Computed values

Q: What does r²SCAN+rVV10 give for manganese chromium telluride (MnCr2Te4) (Fd-3m, #227)?
A: The volume of the conventional unit cell (56 atoms) is 1507 Å³.

Task: estimate the r²SCAN+rVV10 result for rubidium palladium gold chloride (RbPdAuCl4) (P2_1/m, #11).
Answer: cell volume 400.5 Å³, number of formula units Z 2 and volume per atom 28.61 Å³

Task: estimate the r²SCAN+rVV10 result for FeKSeS (Cc, #9).
Answer: unit-cell volume (Z = 4) 409.9 Å³

Task: estimate the DFT-r2SCAN result for La3TeO3 (R-3).
Answer: volume of the conventional unit cell (hexagonal axes, Z = 6) 991.8 Å³

Q: What does GAM give for Sr2LaRuO6 (R-3) (remark: not the ground state)?
A: The cell volume V (hexagonal axes) is 461.0 Å³, the number of atoms in the cell is 30 and the volume per atom is 15.37 Å³.

Task: estimate the PBE+D3(BJ) result for CuAu-type In0.5Ga0.5P.
Answer: conventional cell volume (4 atoms) 92.50 Å³

Task: estimate the r²SCAN+rVV10 result for TaS2Cl2 (P-1, #2).
Answer: conventional cell volume 219.1 Å³ and number of atoms in the cell 10

Q: What does r²SCAN+D3(BJ)-ATM give for tantalum zirconium titanium nitride (TaZr4TiN6) (P4mm, #99)?
A: The volume of the conventional unit cell (12 atoms) is 136.3 Å³.

Task: estimate the PET-OMat-S (machine-learned potential) result for Al2GaBAs4 (Imm2, #44).
Answer: unit cell volume 339.4 Å³ and number of formula units Z 2

Q: What does PET-OMat-S (machine-learned potential) give for V2Ti3HfSi4Ge2 (Pmm2, #25)?
A: The unit-cell volume is 181.5 Å³ and the number of formula units Z is 1.

Q: What does DFT-HSE06 give for hafnium selenide (HfSe2) (Pca2_1, #29)?
A: The unit-cell volume (12 atoms) is 270.9 Å³.

Task: estimate the r²SCAN+rVV10 result for sodium aluminum molybdenum oxide (NaAlMo2O8) (C2/c, #15).
Answer: unit cell volume (48 atoms) 650.9 Å³

Task: estimate the PBE+U result for GdBi3Fe4O12 (Pm).
Answer: unit cell volume (20 atoms) 244.2 Å³

Q: What does DFT-HSE06 give for calcium rhodium lithium nitride (Ca2RhLiN) (P4/mmm, #123)?
A: The unit cell volume (Z = 1) is 97.11 Å³ and the volume per atom is 19.42 Å³.

Q: What does DFT-PBEsol give for the Y-Zn-Al-Ga compound Y6Zn4AlGa (C2/m, #12)?
A: The cell volume is 529.1 Å³ and the number of formula units Z is 2.

Task: estimate the DFT-r2SCAN result for AlIn7Sb7As (Pm, #6).
Answer: cell volume (16 atoms) 537.6 Å³ and volume per atom 33.60 Å³

Task: estimate the DFT-r2SCAN result for NH4Cl (P-43m).
Answer: cell volume (Z = 1) 56.10 Å³

Task: estimate the DFT-r2SCAN result for tungsten arsenide (WAs) (Pnma, #62).
Answer: unit-cell volume 130.9 Å³ and number of atoms in the cell 8

Q: What does DFT-r2SCAN give for TiSi3C4 (Cm, #8)?
A: The volume of the unit cell is 165.4 Å³, the number of atoms in the cell is 16 and the volume per atom is 10.34 Å³.

Task: estimate the PET-OMat-S (machine-learned potential) result for Al5InAs5P (Cm).
Answer: unit cell volume 574.8 Å³ and number of formula units Z 2

Task: estimate the DFT-PBEsol result for MgHgSe2 (Cc).
Answer: conventional cell volume 880.4 Å³ and number of formula units Z 8

Q: What does r²SCAN+rVV10 give for lithium silver oxide (LiAgO2) (Cm, #8)?
A: The volume of the unit cell (Z = 2) is 94.64 Å³.

Task: estimate the DFT (LDA) result for Ba2LaTaO6 (C2/m).
Answer: volume of the conventional unit cell 309.7 Å³ and number of formula units Z 2

Task: estimate the DFT-r2SCAN result for MgCd2HgS4 (Pm).
Answer: volume of the conventional unit cell 198.7 Å³ and number of formula units Z 1

Task: estimate the DFT-PBEsol result for iridium germanide (IrGe) (Pnma, #62).
Answer: cell volume 123.3 Å³ and number of atoms in the cell 8

Task: estimate the DFT-r2SCAN result for Sc3Li3GeS8 (R-3m, #166).
Answer: volume of the unit cell (hexagonal axes, Z = 3) 846.0 Å³

Q: What does GAM give for the Ni-Pt compound Ni7Pt2 (P-31m, #162)?
A: The conventional cell volume (Z = 1) is 111.0 Å³ and the volume per atom is 12.34 Å³.

Task: estimate the DFT-r2SCAN result for aluminum rhodium vanadium oxide (AlRh7V8O32) (C2/m, #12).
Answer: unit cell volume 1137 Å³ and number of atoms in the cell 96

Task: estimate the SevenNet-l3i5 (machine-learned potential) result for vanadium molybdenum chromium nitride (V2MoCrN4) (P-6m2, #187).
Answer: volume of the conventional unit cell 73.10 Å³ and number of formula units Z 1

Q: What does DFT-r2SCAN give for strontium lead tin oxide (Sr2PbSnO) (P4/mmm, #123)?
A: The unit cell volume is 132.6 Å³ and the number of atoms in the cell is 5.

Q: What does DFT-PBEsol give for the Mo-Mn-Pt-Al compound MoMnPt4Al2 (P4mm, #99)?
A: The unit cell volume is 116.0 Å³, the number of atoms in the cell is 8 and the volume per atom is 14.51 Å³.

Task: estimate the PET-OMAD-S (machine-learned potential) result for AlGaSbAs (I2_12_12_1, #24).
Answer: unit-cell volume 410.4 Å³, number of formula units Z 4 and volume per atom 25.65 Å³